First-principles data

Compound & Symmetry & Functional & Result \\
\hline
Ti4Nb3 & I4/mmm & r²SCAN & C11 189 GPa; C12 98.9 GPa; C13 98.0 GPa; C33 169 GPa; C44 18.8 GPa; C66 29.1 GPa \\
C26H38N6S2 & P-1 & r²SCAN+rVV10 & C24 0.2 GPa; C25 -2.1 GPa; C26 0.7 GPa; C34 -1.6 GPa; C35 -0.6 GPa; C36 1.6 GPa \\
Ba3Sr(C2O4)4 & P1 & r²SCAN & C45 -1.0 GPa; C46 -1.0 GPa; C56 -11.3 GPa \\
Cs2Cd3Te4 & Ibam & r²SCAN+rVV10 & C44 11.9 GPa; C55 9.7 GPa; C66 13.0 GPa \\
Y5AlS4 & I4/m & r²SCAN & C16 22.4 GPa \\
Ti5NiPd4 & P4/mmm & r²SCAN & C11 251 GPa; C12 80.3 GPa; C13 142 GPa; C33 235 GPa; C44 76.5 GPa; C66 30.6 GPa \\
MnInAlS4 & Imma & r²SCAN & C11 135 GPa; C12 43.8 GPa; C13 65.1 GPa; C22 147 GPa; C23 68.7 GPa; C33 120 GPa \\
NaInMo2O8 & P-1 & r²SCAN & C24 -4.9 GPa; C25 -5.4 GPa; C26 -7.4 GPa; C34 -0.9 GPa; C35 5.9 GPa; C36 -1.1 GPa \\